DFT results

According to r²SCAN, orthorhombic In₄Rh₂LaSr [Amm2] has a wavelength of the reflectance dip of 540 nm and a reflectivity at the dip of 47 %.

At the HSE level, a random solid solution of CuAl₀.₈₇₅In₀.₁₂₅Se₂ [I4̄2d] shows a calculated VBM–CBM gap of 2.0 eV.

At the r2SCAN + SOC level, positive charge carriers (holes) in monoclinic CaSr₅Se₆ [C2/m] shows a thermoelectric power (TEP) at 300 K with doping of 1e+18 per cubic centimetre of 502 μV K⁻¹, a thermoelectric power (TEP) at 300 K with doping of 1e+19 per cubic centimetre of 306 μV K⁻¹, a thermoelectric power (TEP) at 300 K with doping of 1e+20 per cubic centimetre of 132 μV K⁻¹ and a thermoelectric power (TEP) at 300 K with doping of 1e+21 per cubic centimetre of 39 μV K⁻¹.

According to r²SCAN, monoclinic Sc₃Te₂Se₂ [C2/m] has a cell volume per atom of 26 A^3/atom.

At the r²SCAN level, tetragonal Ni₉Mn₂Te [P4/mmm] shows a first-neighbor distance r(Mn–Ni) of 2.49 Å, a shortest Ni–Ni bond length of 2.50 Å and a first-neighbor distance r(Ni–Te) of 2.55 Å.

According to r²SCAN, tetragonal HfBaN₂ [P4/nmm] has an electric field gradient Vzz at Ba of 10.3 ×10²¹ V/m², a quadrupole asymmetry parameter for barium of 0.00, a Ba quadrupolar coupling magnitude of 58.9 MHz, a highest-frequency Ba NQR line of 29.4 MHz, an electric field gradient Vzz at Hf of 7.12 ×10²¹ V/m² and a quadrupole asymmetry parameter for hafnium of 0.00.

At the GGA-PBEsol level, rhombohedral CoFe₃Y₂ [R3̄m] shows an e-ph-limited resistivity at 300 K, minimised over current direction of 20.69 micro-ohm cm, an average phonon-limited current spin polarization of 25 %, an absolute value of the average spin polarisation of the phonon-limited current of 25 % and a largest phonon-limited transport spin polarisation along any direction of 29 %.

According to r2SCAN+rVV10 with HSE06 band edges, a substitutional N impurity at the O site (N_{O}) in alpha-Bi₂O₅Se (site 8d at 0.42 0.15 0.17) has a zero-phonon line energy E_ZPL for capture of an electron by the defect with charge 0 of 2.98 eV, a relaxation energy E_rel (electron capture, initial charge 0) of 0.97 eV, an average vibrational quantum for electron capture by a centre of charge 0 of 47 meV, a lower limit on the Huang–Rhys factor for electron capture by a center of charge 0 of 20.5, a classical ΔEb for nonradiative electron capture at charge 0 of 1.04 eV and a vertical emission energy for radiative electron capture by the 0 state of 2.01 eV.